According to vdW-DF-C09, LaCdGa2Al4 in No. 123 has a unit cell volume of 164.7 Å³ and a number of atoms in the cell of 8.
At the hybrid DFT (HSE06) level, cotunnite lead chloride shows a unit cell volume (12 atoms) of 332.5 Å³ and a volume per atom of 27.71 Å³.
According to DFT (r2SCAN), BaMgSbH in No. 129 has a cell volume (Z = 2) of 206.7 Å³.
At the SevenNet-0 (machine-learned potential) level, MgCoNi2C in No. 123 shows a cell volume V of 55.13 Å³ and a number of atoms in the cell of 5.
At the r2SCAN+rVV10 level, Tl2PbHfS4 in No. 10 shows a unit cell volume (Z = 1) of 202.3 Å³.
At the r2SCAN+rVV10 level, Sr3AlSb2P in Cmce shows a unit cell volume (Z = 8) of 1768 Å³.
At the r2SCAN+rVV10 level, MgAl2Ge4As2Te2 in P-3m1 shows a conventional cell volume (Z = 1) of 272.9 Å³.
At the DFT (r2SCAN) level, In2GeSe in I-42d shows a unit cell volume of 473.9 Å³, a number of formula units Z of 4 and a volume per atom of 29.62 Å³.
At the r2SCAN+rVV10 level, ZnGa2SiS6 in No. 81 shows a cell volume V (Z = 8) of 1665 Å³.
According to DFT (PBEsol), Ru2NiGa2 in No. 107 has a volume of the conventional unit cell (10 atoms) of 128.3 Å³ and a volume per atom of 12.83 Å³.
At the DFT (r2SCAN) level, In4GaP4As in Imm2 shows a unit cell volume of 502.2 Å³, a number of formula units Z of 2 and a volume per atom of 25.11 Å³.
At the DFT (r2SCAN) level, BaLaPd4In2 in P-6m2 shows a cell volume V of 191.7 Å³ and a number of formula units Z of 1.